Computed values

CsCl-type KBr
functional: PET-MAD-S 1.6 (machine-learned potential)
unit-cell volume: 63.27 Å³
number of formula units Z: 1

Ru3LaSi2 (P6/mmm, No. 191)
functional: MACE-MPA-0 (machine-learned potential)
unit-cell volume (6 atoms): 101.8 Å³
volume per atom: 16.97 Å³

LaAu3Sn2 (Immm)
functional: DFT-r2SCAN
unit-cell volume (Z = 4): 564.2 Å³
volume per atom: 23.51 Å³

hexagonal close-packed Li
functional: DFT-PBEsol
unit-cell volume (2 atoms): 40.13 Å³

α-quartz SiO2 (P3221)
functional: non-SCC DFTB (tight binding)
unit-cell volume (9 atoms): 110.7 Å³

pyrite-type GeO2
functional: WC
unit-cell volume (Z = 4): 107.1 Å³

Ni2FeTa (I4/mmm, No. 139)
functional: EAM (force field)
unit-cell volume (8 atoms): 95.75 Å³

Pd2UGe2 (I4/mmm, No. 139)
functional: DFT-PBEsol
remark: not the ground state
unit-cell volume: 175.5 Å³
number of atoms in the cell: 10

Cr3MoB4 (Pm, No. 6)
functional: DFT-PBEsol
unit-cell volume: 69.83 Å³
number of atoms in the cell: 8

MgCs3Br5 (I4/mcm, No. 140)
functional: DFT-r2SCAN
unit-cell volume: 1454 Å³
number of atoms in the cell: 36

Cu2Co (Cmcm, No. 63)
functional: EAM (force field)
unit-cell volume (Z = 4): 140.0 Å³

NiKRbF6 (F-43m, No. 216)
functional: DFT-PBEsol
unit-cell volume (36 atoms): 560.9 Å³
volume per atom: 15.58 Å³